Computed values

With r2SCAN+rVV10, we obtain for Cs2AgF3 (space group Immm, No. 71) a unit cell volume of 270.7 Å³ and a number of formula units Z of 2.

Calculations on Ni2SbTe2 (space group P63/mmc) with rev-vdW-DF2 yield a cell volume V (Z = 2) of 208.6 Å³.

With DFT-r2SCAN, we obtain for Sc3MnC4 (space group Immm, No. 71) a unit cell volume (16 atoms) of 182.6 Å³ and a volume per atom of 11.41 Å³.

Calculations on Ca2AuO2Cl (space group R-3m, No. 166) with DFT-r2SCAN yield a unit cell volume (hexagonal axes, 18 atoms) of 339.8 Å³.

With DFT (LDA), we obtain for KTlH4N2 (space group Pm, No. 6) a cell volume (Z = 1) of 98.33 Å³ and a volume per atom of 12.29 Å³.

Calculations on PdP2S6 (space group Pmna, No. 53) with DFT-r2SCAN yield a conventional cell volume (Z = 2) of 410.4 Å³ and a volume per atom of 22.80 Å³.

Calculations on Zn3Si (space group P63/mmc) with DFT (LDA) yield a cell volume (Z = 2) of 114.7 Å³.

With rVV10, we obtain for Pb2MgI6 (space group P-31m, No. 162) a unit cell volume (9 atoms) of 365.8 Å³ and a volume per atom of 40.64 Å³.

With DFT-HSE06, we obtain for Y2SbSe (space group C2/m, No. 12) a unit cell volume of 212.8 Å³ and a number of formula units Z of 2.

Calculations on Ba2BiTaO6 (space group P4/mmm) with PET-OMat-S (machine-learned potential) yield a cell volume (Z = 1) of 163.4 Å³ and a volume per atom of 16.34 Å³.

With DFT-r2SCAN, we obtain for Gd3RuN4 (space group Pmmm, No. 47) a unit cell volume (8 atoms) of 112.8 Å³.

With r2SCAN+rVV10, we obtain for RbCuThTe3 (space group Cmcm, No. 63) a conventional cell volume of 817.0 Å³ and a number of atoms in the cell of 24.